Computed values

Within r2SCAN, Sc3Pt2Ga4 [C2/m] is found to have an electron occupation of the 4p subshell per gallium atom of 2.4 and an occupied Ga 4p band centre relative to E_F of -3.12 eV. Within r2SCAN+rVV10, YHgTe2 [P-1] is found to have an electron occupation of the 4d subshell per yttrium atom of 1.9, an electron occupation of the 5d subshell per mercury atom of 9.9, a mercury 5d band centre (filled states only, valence band top at zero) of -6.57 eV, an electron occupation of the 5s subshell per tellurium atom of 1.8, a tellurium 5s band centre (filled states only, valence band top at zero) of -10.71 eV and an electron occupation of the 5p subshell per tellurium atom of 4.7. Within r2SCAN, Pt3Bi2Sb2 [P2_1/c] is found to have an electron occupation of the 5d subshell per platinum atom of 9.0, an occupied Pt 5d band centre relative to E_F of -3.71 eV, an electron occupation of the 6s subshell per bismuth atom of 1.9, an occupied Bi 6s band centre relative to E_F of -11.11 eV, an electron occupation of the 6p subshell per bismuth atom of 3.1 and an occupied Bi 6p band centre relative to E_F of -3.42 eV. SrHgZnF6 [P-31c] was studied in r2SCAN, where its electron occupation of the 5d subshell per mercury atom equals 9.9, its mercury 5d band centre (filled states only, valence band top at zero) equals -3.63 eV, its electron occupation of the 3d subshell per zinc atom equals 10, its zinc 3d band centre (filled states only, valence band top at zero) equals -2.62 eV, its electron occupation of the 2p subshell per fluorine atom equals 5.8 and its fluorine 2p band centre (filled states only, valence band top at zero) equals -2.24 eV. La2Co2Rh3B4 [Fmmm] was studied in r2SCAN, where its electron occupation of the 4d subshell per rhodium atom equals 8.1, its occupied Rh 4d band centre relative to E_F equals -3.36 eV, its electron occupation of the 2p subshell per boron atom equals 2.4 and its occupied B 2p band centre relative to E_F equals -3.80 eV. Sr3Ca2Sb3 [P6_3/mcm] was studied in r2SCAN+rVV10, where its electron occupation of the 5s subshell per antimony atom equals 1.8, its occupied Sb 5s band centre relative to E_F equals -9.32 eV, its electron occupation of the 5p subshell per antimony atom equals 4.9 and its occupied Sb 5p band centre relative to E_F equals -2.46 eV. Within r2SCAN, RhPt14Sb [Cmmm] is found to have an electron occupation of the 4d subshell per rhodium atom of 8.3, an occupied Rh 4d band centre relative to E_F of -2.31 eV, an electron occupation of the 5d subshell per platinum atom of 8.9, an occupied Pt 5d band centre relative to E_F of -3.37 eV, an electron occupation of the 5s subshell per antimony atom of 1.6 and an occupied Sb 5s band centre relative to E_F of -10.56 eV. TaWTe4 [Cm] was studied in r2SCAN+rVV10, where its electron occupation of the 5d subshell per tantalum atom equals 4.1, its occupied Ta 5d band centre relative to E_F equals -2.41 eV, its electron occupation of the 5d subshell per tungsten atom equals 5.1, its occupied W 5d band centre relative to E_F equals -2.46 eV, its electron occupation of the 5s subshell per tellurium atom equals 1.8 and its occupied Te 5s band centre relative to E_F equals -11.36 eV.